r²SCAN run on Ca3ZnN (space group #221) finished: second-order elastic constant C11 = 107 GPa, second-order elastic constant C12 = 23.6 GPa, second-order elastic constant C44 = 43.4 GPa
r²SCAN run on Pt6B (space group #15) finished: second-order elastic constant C44 = 17.4 GPa, second-order elastic constant C55 = 20.7 GPa, second-order elastic constant C66 = 10.6 GPa, second-order elastic constant C15 = -3.2 GPa, second-order elastic constant C25 = 3.9 GPa, second-order elastic constant C35 = -0.9 GPa
r²SCAN run on C15 YRh2 finished: second-order elastic constant C11 = 231 GPa, second-order elastic constant C12 = 135 GPa, second-order elastic constant C44 = 81.7 GPa
r²SCAN run on KH2PO2 (space group C2/c) finished: second-order elastic constant C11 = 53.4 GPa, second-order elastic constant C12 = 15.1 GPa, second-order elastic constant C13 = 17.9 GPa, second-order elastic constant C22 = 25.6 GPa, second-order elastic constant C23 = 5.6 GPa, second-order elastic constant C33 = 30.1 GPa
r²SCAN+rVV10 run on Ba4InTe5 (space group #79) finished: second-order elastic constant C16 = -8.6 GPa
r²SCAN run on Cr2Pd3Pt3 (space group #47) finished: second-order elastic constant C11 = 266 GPa, second-order elastic constant C12 = 172 GPa, second-order elastic constant C13 = 159 GPa, second-order elastic constant C22 = 265 GPa, second-order elastic constant C23 = 165 GPa, second-order elastic constant C33 = 262 GPa
r²SCAN+U run on Sr4CoMn2O9 (space group #1) finished: second-order elastic constant C11 = 285 GPa, second-order elastic constant C12 = 59.9 GPa, second-order elastic constant C13 = 59.4 GPa, second-order elastic constant C22 = 199 GPa, second-order elastic constant C23 = 76.3 GPa, second-order elastic constant C33 = 199 GPa
r²SCAN run on ordered In0.5Ga0.5N (space group #122) finished: second-order elastic constant C11 = 230 GPa, second-order elastic constant C12 = 135 GPa, second-order elastic constant C13 = 137 GPa, second-order elastic constant C33 = 215 GPa, second-order elastic constant C44 = 117 GPa, second-order elastic constant C66 = 113 GPa
r²SCAN run on Sr3Zn4Si4 (space group #71) finished: second-order elastic constant C44 = 43.2 GPa, second-order elastic constant C55 = 61.6 GPa, second-order elastic constant C66 = 41.3 GPa
r²SCAN run on α-CdCrO4 finished: second-order elastic constant C44 = 25.1 GPa, second-order elastic constant C55 = 36.0 GPa, second-order elastic constant C66 = 21.4 GPa
r²SCAN run on Mg2CuAl3 (space group #194) finished: second-order elastic constant C11 = 140 GPa, second-order elastic constant C12 = 61.3 GPa, second-order elastic constant C13 = 31.8 GPa, second-order elastic constant C33 = 182 GPa, second-order elastic constant C44 = 39.8 GPa
r²SCAN+rVV10 run on Tl2CeI6 (space group #148) finished: second-order elastic constant C11 = 19.9 GPa, second-order elastic constant C12 = 12.3 GPa, second-order elastic constant C13 = 8.4 GPa, second-order elastic constant C33 = 16.0 GPa, second-order elastic constant C44 = 5.2 GPa, second-order elastic constant C14 = 1.5 GPa
r²SCAN run on Mn3NiIr12 (space group #123) finished: second-order elastic constant C11 = 454 GPa, second-order elastic constant C12 = 218 GPa, second-order elastic constant C13 = 208 GPa, second-order elastic constant C33 = 455 GPa, second-order elastic constant C44 = 209 GPa, second-order elastic constant C66 = 216 GPa
r²SCAN run on MgZn4Ga2 (space group #2) finished: second-order elastic constant C44 = 37.0 GPa, second-order elastic constant C55 = 14.3 GPa, second-order elastic constant C66 = 11.4 GPa, second-order elastic constant C14 = -5.1 GPa, second-order elastic constant C15 = 3.7 GPa, second-order elastic constant C16 = 3.0 GPa
r²SCAN+rVV10 run on C5H12CuIN2S (space group #2) finished: second-order elastic constant C11 = 35.6 GPa, second-order elastic constant C12 = 9.3 GPa, second-order elastic constant C13 = 10.8 GPa, second-order elastic constant C22 = 20.3 GPa, second-order elastic constant C23 = 9.5 GPa, second-order elastic constant C33 = 28.7 GPa
r²SCAN run on TiTa3B4 (space group #25) finished: second-order elastic constant C11 = 565 GPa, second-order elastic constant C12 = 167 GPa, second-order elastic constant C13 = 135 GPa, second-order elastic constant C22 = 521 GPa, second-order elastic constant C23 = 142 GPa, second-order elastic constant C33 = 548 GPa
r²SCAN run on La4B2N5 (space group C2/m) finished: second-order elastic constant C46 = 1.1 GPa
r²SCAN run on MgNbO3F (space group #12) finished: second-order elastic constant C44 = 40.8 GPa, second-order elastic constant C55 = 34.1 GPa, second-order elastic constant C66 = 25.2 GPa, second-order elastic constant C15 = 7.5 GPa, second-order elastic constant C25 = 1.2 GPa, second-order elastic constant C35 = -6.5 GPa
r²SCAN run on Ti6C2O2N (space group #12) finished: second-order elastic constant C44 = 124 GPa, second-order elastic constant C55 = 142 GPa, second-order elastic constant C66 = 128 GPa, second-order elastic constant C15 = -12.4 GPa, second-order elastic constant C25 = 4.2 GPa, second-order elastic constant C35 = 1.5 GPa
r²SCAN run on Sc2TiAs3 (space group I4/mmm) finished: second-order elastic constant C11 = 180 GPa, second-order elastic constant C12 = 80.2 GPa, second-order elastic constant C13 = 34.9 GPa, second-order elastic constant C33 = 235 GPa, second-order elastic constant C44 = 50.9 GPa, second-order elastic constant C66 = 95.5 GPa
r²SCAN run on Fe3Co (space group C2/m) finished: second-order elastic constant C44 = 119 GPa, second-order elastic constant C55 = 116 GPa, second-order elastic constant C66 = 71.7 GPa, second-order elastic constant C15 = -5.0 GPa, second-order elastic constant C25 = -21.4 GPa, second-order elastic constant C35 = 40.0 GPa
r²SCAN run on ScNiC2 (space group P4/nmm) finished: second-order elastic constant C11 = 323 GPa, second-order elastic constant C12 = 149 GPa, second-order elastic constant C13 = 102 GPa, second-order elastic constant C33 = 423 GPa, second-order elastic constant C44 = 70.5 GPa, second-order elastic constant C66 = 152 GPa
r²SCAN+rVV10 run on Mg2CdZn2Se5 (space group #44) finished: second-order elastic constant C44 = 29.0 GPa, second-order elastic constant C55 = 28.4 GPa, second-order elastic constant C66 = 11.3 GPa
r²SCAN+rVV10 and r²SCAN run on MgBeSn2As4 (space group #82) finished: second-order elastic constant C16 = -1.0 GPa